DFT results

With r²SCAN, we obtain for Bi2O2Te (I4/mmm) a standard entropy at 298.15 K of 185.30 J/(mol K). With GGA-PBEsol, we obtain for CaAuP (P63/mmc) a standard entropy at 298.15 K of 109.77 J/(mol K). Calculations on scandium monosulphide (ScS) (P6$_3$/mmc, No. 194) with PET-OMAD-S (machine-learned potential) yield a standard entropy at 298.15 K of 50.58 J/(mol K). Calculations on HfMoB$_4$ (P6/mmm, No. 191) with GGA-PBEsol yield a standard entropy at 298.15 K of 89.76 J/(mol K). With PET-OMAD-S (machine-learned potential), we obtain for SrTl$_2$P$_2$ (P6$_3$/mmc, No. 194) a standard entropy at 298.15 K of 202.75 J/(mol K). With r²SCAN, we obtain for TaZrB$_4$ (P6/mmm, No. 191) a standard entropy at 298.15 K of 81.84 J/(mol K). With r²SCAN, we obtain for Ba3S2Se (P-3m1) a standard entropy at 298.15 K of 249.42 J/(mol K). Calculations on Ga$_2$SbBi (P-4m2, No. 115) with r²SCAN yield a standard entropy at 298.15 K of 164.20 J/(mol K). Calculations on TaNiSi4 (R-3m) with r²SCAN yield a standard entropy at 298.15 K of 146.34 J/(mol K). Calculations on Fe3Ti2Si (P-3m1) with r²SCAN (remark: doubtful: differences from other cells or methods may come from unequal k-meshes, smearings or other settings) yield a standard entropy at 298.15 K of 120.30 J/(mol K). Calculations on B$_5$N$_4$P (I-4, No. 82) with PET-OMAD-S (machine-learned potential) yield a standard entropy at 298.15 K of 50.44 J/(mol K). Calculations on Sr$_2$STe (R-3m, No. 166) with PET-OMAD-S (machine-learned potential) yield a standard entropy at 298.15 K of 159.96 J/(mol K). Calculations on HfAu$_2$ (I4/mmm, No. 139) with GGA-PBEsol yield a standard entropy at 298.15 K of 131.70 J/(mol K). Calculations on rhombohedral BaTiO3 (R3m) with PET-OMAD-S (machine-learned potential) yield a standard entropy at 298.15 K of 108.30 J/(mol K). When BaTiO3 (P4mm) is measured, the standard entropy is 107.9 J/(mol K) (298 K). Calculations on TiNiSi$_4$ (R-3m, No. 166) with r²SCAN yield a standard entropy at 298.15 K of 126.78 J/(mol K). With PET-OMAD-S (machine-learned potential), we obtain for SrCaTe2 (R-3m) a standard entropy at 298.15 K of 172.64 J/(mol K).